First-principles data

At the DFT-PBEsol level, Sr2SiS4 in Ama2 shows a conventional cell volume of 685.6 Å³ and a number of atoms in the cell of 28.

At the r2SCAN+rVV10 level, Tl2US4 in Pbam shows a conventional cell volume of 383.3 Å³ and a number of formula units Z of 2.

At the DFT-PBEsol level, TaTiC2 in P4/mmm shows a conventional cell volume (Z = 1) of 41.93 Å³.

According to r2SCAN+rVV10, cubic perovskite cesium calcium fluoride has a conventional cell volume (5 atoms) of 90.92 Å³ and a volume per atom of 18.18 Å³.

At the DFT (r2SCAN) level, Nb4Ni14TlTe2 in I4/mmm shows a conventional cell volume of 614.9 Å³, a number of atoms in the cell of 42 and a volume per atom of 14.64 Å³.

According to WC, CaRhCu4 in F-43m has a conventional cell volume of 336.1 Å³ and a number of atoms in the cell of 24.

According to SevenNet-l3i5 (machine-learned potential), BaSrAu in P2/m has a conventional cell volume (6 atoms) of 304.2 Å³.

According to DFT (LDA), In3AlGa2Sb6 in P31m has a conventional cell volume of 369.9 Å³ and a number of formula units Z of 1.